Simulation summary

Compound & Space group & Method & Calculated onset above band gap [eV] & Onset of direct absorption at 10 per μm [eV] & Direct absorption at 589 nm [per μm] & Efficiency of an ideal solar cell 0.5 μm thick by direct absorption [%] \\
\hline
orthorhombic antiperovskite Ca3PN & - & r2SCAN shifted to the HSE06 gap & 0.13 & 3.21 & 0.13 & 16.7 \\
Sb3SBr7 & Cm & r2SCAN+rVV10 shifted to the HSE06 gap & 0.33 & 3.24 & 0.00 & 5.8 \\
Ba3 Cr2 O9 Pu1 & P-3m1, No. 164 & r2SCAN+U shifted to the HSE06 gap & 0.03 & 2.48 & 0.00 & 16.1 \\
Be1 N4 Sr1 Zr2 & Cmcm, No. 63 & r2SCAN shifted to the HSE06 gap & 0.76 & 2.79 & 0.15 & 11.8 \\
B2 Ba1 Nb1 O6 & R-3, No. 148 & r2SCAN shifted to the HSE06 gap & 0.20 & 2.15 & 2.2 & 16.8 \\
RaFeAtO6 & P312 & r2SCAN+U shifted to the HSE06 gap & 0.42 & 3.49 & 0.29 & 13.9 \\
Cu1 O1 Sc1 Se1 & P4/nmm, No. 129 & r2SCAN shifted to the HSE06 gap & 0.16 & 2.87 & 0.00 & 12.4 \\
ordered Ba0.75Sr0.25Po & Cmmm, No. 65 & r2SCAN shifted to the HSE06 gap+SOC & 0.55 & 2.29 & 6.2 & 17.4 \\
C22H18Cu4I4N4S2 & P-1 & r2SCAN+rVV10 shifted to the HSE06 gap & 0.30 & 2.84 & 0.00 & 11.5 \\
C9H8N4O2S & P-1 & r2SCAN+rVV10 shifted to the HSE06 gap & 0.13 & 4.01 & 0.00 & 5.1 \\
Ba2 Te6 Tl3 U1 & C2/m, No. 12 & r2SCAN+rVV10 shifted to the HSE06 gap & 0.16 & 1.26 & 14 & 26.6 \\
F6 Hg1 Ru1 & P-1, No. 2 & r2SCAN shifted to the HSE06 gap & 0.06 & 2.45 & 2.9 & 15.8 \\